DFT results

Sm3GaO6 [Cmc21] by r²SCAN → electronic dielectric constant 3.97, lowest optical phonon frequency ω_opt(Γ) 72 cm-1, frequency of the highest optical mode at the Γ point (LO–TO splitting included) 668 cm-1, average frequency ω_avg of the polar lattice vibrations 230 cm-1
PbZr3O8 [I-42m] by HSE → electronic dielectric constant 5.01, index of refraction (n) 2.24, Δn 0.132, sub-gap reflectivity R 0.146, electronic contribution to the polarizability 19.2 Å³ per formula unit